DFT results

Calculations on hcp copper with SevenNet-0 (machine-learned potential) yield a unit cell volume of 23.60 Å³ and a number of atoms in the cell of 2.
Calculations on orthorhombic La<sub>2</sub>Pd<sub>4</sub>As<sub>3</sub>P (Amm2) with r2SCAN meta-GGA yield a unit cell volume of 382.3 Å³ and a number of formula units Z of 2.
Calculations on triclinic WSb<sub>2</sub>Se<sub>5</sub> (P1) with r2SCAN+rVV10 yield a unit cell volume (80 atoms) of 2145 Å³ and a volume per atom of 26.81 Å³.
Calculations on orthorhombic Sm<sub>6</sub>Co<sub>2</sub>In intermetallic (Immm) with r2SCAN meta-GGA yield a unit cell volume (36 atoms) of 966.2 Å³.
Calculations on cubic BaCa<sub>3</sub>Pd intermetallic (Pm-3m) with r2SCAN meta-GGA yield a unit cell volume (Z = 1) of 195.5 Å³ and a volume per atom of 39.10 Å³.
With DFT (PBEsol), we obtain for HfTaCSb (P63mc) a unit cell volume (8 atoms) of 129.2 Å³.
With r2SCAN meta-GGA, we obtain for InGaAl5Sb5As2 (P1) a unit cell volume of 392.0 Å³ and a number of formula units Z of 1.
With DFT (PBEsol), we obtain for tetragonal Zr<sub>4</sub>Se<sub>3</sub>S (I4mm) a unit cell volume of 306.8 Å³ and a number of formula units Z of 2.
Calculations on monoclinic NaSeO<sub>2</sub>F (P2<sub>1</sub>/m) with DFT (PBEsol) yield a unit cell volume (10 atoms) of 151.3 Å³.
Calculations on V2SeS3H2 (Pm) with rev-vdW-DF2 yield a unit cell volume (Z = 1) of 108.8 Å³.
Calculations on monoclinic Mn<sub>2</sub>SbF<sub>7</sub> (Cm) with r2SCAN+rVV10 yield a unit cell volume (Z = 2) of 255.4 Å³.
Calculations on Ga4Al4P3As5 (Pm) with PET-OMat-S (machine-learned potential) yield a unit cell volume (16 atoms) of 361.0 Å³ and a volume per atom of 22.56 Å³.
Calculations on tetragonal ZnAl<sub>2</sub>Te<sub>4</sub> (zinc aluminum telluride) (I-42m) with r2SCAN+rVV10 yield a unit cell volume of 434.6 Å³, a number of atoms in the cell of 14 and a volume per atom of 31.04 Å³.
Calculations on rocksalt barium telluride (Fm-3m) with PBE+D4 yield a unit cell volume of 340.3 Å³ and a number of atoms in the cell of 8.
Calculations on monoclinic Nb<sub>5</sub>Ga intermetallic (P2/m) with DFT (PBEsol) yield a unit cell volume of 102.1 Å³ and a number of formula units Z of 1.
With r2SCAN meta-GGA, we obtain for B2 MgTl a unit cell volume (2 atoms) of 47.88 Å³.